| Crystal | Space group | Functional | Remark | Result |
|---|---|---|---|---|
| La2Fe2Si2B | #12 | r2SCAN meta-GGA | - | magnetic moment 0.00 μB/formula unit |
| Al5Ge | #65 | r2SCAN meta-GGA | - | total magnetic moment 0.00 μB/formula unit |
| BaNiO3 | #221 | r2SCAN+U | - | net magnetic moment 0.00 μB/formula unit |
| Cs3SrCu4(SO4)8 | P1 | r2SCAN+U | the magnetic order is undecided | magnetic moment 3.00 μB per formula unit |
| Li3(CN2)(N3) | Cmcm | r2SCAN meta-GGA | - | net magnetic moment 0.00 μB/formula unit |
| TmVO4 | #88 | optB86b-vdW+U+SOC | other calculations of this phase find no net moment | net magnetic moment per formula unit 1.72 μB |
| Ni5Pd3 | #123 | r2SCAN meta-GGA | the magnetic order is undecided | net moment per formula unit 4.55 μB |
| AgMo6Se2S6 | R-3 | r2SCAN meta-GGA | - | net moment 0.00 μB per formula unit |
| CaYRu4 | #186 | DFT (PBE) | - | total spin moment 0.00 μB/formula unit |
| TlAgMg2Te3 | #156 | r2SCAN meta-GGA | - | magnetic moment 0.00 μB per formula unit |
| TiV5B8 | #115 | r2SCAN meta-GGA | - | magnetic moment per formula unit 0.00 μB |
| IrSi2 | #225 | DFT (PBE) | - | total magnetic moment 0.00 μB/formula unit |
| La2Y3Pt4 | #14 | r2SCAN meta-GGA | - | magnetic moment 0.00 μB/formula unit |
| HfSn3 | #21 | r2SCAN meta-GGA | - | magnetic moment 0.00 μB/formula unit |
| BeH(BH4) | #20 | r2SCAN meta-GGA | - | total magnetic moment 0.00 μB per formula unit |
| Si3N4 | #12 | r2SCAN meta-GGA | - | net moment 0.00 μB/formula unit |
| LiPt3BeZn | #156 | r2SCAN meta-GGA | - | net moment 0.00 μB per formula unit |
| VCr3 | #225 | r2SCAN meta-GGA | - | net moment 0.49 μB per formula unit |
| LiMo2S4F | #156 | r2SCAN+rVV10 | - | total spin moment per formula unit 0.00 μB |
| Fe2Co2Al | #166 | HSE06 hybrid DFT | - | total spin moment per formula unit 9.31 μB |
| CsFeBr4 | #88 | r2SCAN+rVV10 | - | net magnetic moment per formula unit 0.00 μB |
| WCr2Ni9 | #123 | r2SCAN meta-GGA | - | net moment 6.26 μB/formula unit |
| MgZr3Ga2 | #51 | r2SCAN meta-GGA | - | magnetic moment 0.00 μB/formula unit |
| InTeBr | #14 | r2SCAN+rVV10 | - | net moment 0.00 μB per formula unit |
| CuBe2AlS4 | #7 | r2SCAN meta-GGA | - | magnetic moment 0.00 μB per formula unit |
| BaFeS2O8 | #164 | r2SCAN+rVV10 | another spin order may be lower | net moment 4.00 μB/formula unit |
| As2TeS2 | #166 | r2SCAN+rVV10 | - | magnetic moment 0.00 μB/formula unit |
| TaFeNi2 | #123 | MS1 | - | net magnetic moment 0.93 μB per formula unit |
| Sc4Fe7P2 | Pbam | DFT (PBE) | - | net magnetic moment 0.00 μB/formula unit |
| MnB2O4F | #145 | PBE+U | another spin order may be lower | total magnetic moment per formula unit 4.0 μB |
| SrFe2S4 | #87 | HSE06 hybrid DFT | - | net moment 0.00 μB per formula unit |
| Ta4TiCrFe2 | #123 | r2SCAN meta-GGA | doubtful; another spin order may be lower | total magnetic moment per formula unit 0.75 μB |